Simulation summary

When IrTe₆I₃ (No. 167) is calculated with strained cells' stresses (r2SCAN+rVV10), the AMSET input longitudinal modulus is 33 GPa.